Calculated properties

When Al4N3P [No. 215] is calculated with PBEsol, the cell volume V is 101.0 Å³ and the number of formula units Z is 1.

We ran PBEsol on Sn2Hf3B3 [No. 187] and found that its unit cell volume (16 atoms) is 240.8 Å³.

We ran r²SCAN on Co2PtSi6 [No. 71] and found that its unit cell volume is 243.2 Å³ and its number of atoms in the cell is 18.

When SnHfSi2O8 [No. 47] is calculated with PBE, the unit-cell volume is 126.0 Å³, the number of formula units Z is 1 and the volume per atom is 10.50 Å³.